Ru5Ni3 (Im-3m); SevenNet-l3i5 (machine-learned potential); unit-cell volume: 203.6 Å³; number of atoms in the cell: 16
Hg2SeTe (P3m1); r2SCAN; cell volume: 390.2 Å³; number of formula units Z: 3
TiW3N4 (Pm-3m); r2SCAN; unit-cell volume (Z = 1): 80.16 Å³
Ge3STe2 (I4/mmm); PBEsol; unit cell volume (Z = 2): 284.7 Å³; volume per atom: 23.72 Å³
Ta7Cr (Cmmm); HSE06; conventional cell volume (Z = 2): 277.6 Å³
WTiSi2 (Pmn21); r2SCAN; cell volume: 115.5 Å³; number of atoms in the cell: 8
Zn11SiSb10 (P1); r2SCAN; unit-cell volume: 522.9 Å³; number of formula units Z: 1
ScSnTe (P4/nmm); r2SCAN+rVV10; unit cell volume (6 atoms): 149.4 Å³; volume per atom: 24.90 Å³
Ga2BP3 (P3m1); PET-OMat-S (machine-learned potential); volume of the conventional unit cell: 106.0 Å³; number of formula units Z: 1; volume per atom: 17.67 Å³
HfV2In (P4/mmm); r2SCAN (remark: not the ground state; doubtful); volume of the conventional unit cell (Z = 1): 68.67 Å³
Fe3Co2Ni (P2/m); EAM (force field) (remark: doubtful: it relaxed to a cell whose proportions differ from the given one's by over 8%); volume of the unit cell: 68.54 Å³; number of formula units Z: 1
TiVSi4 (Amm2); PBEsol; unit cell volume (12 atoms): 160.6 Å³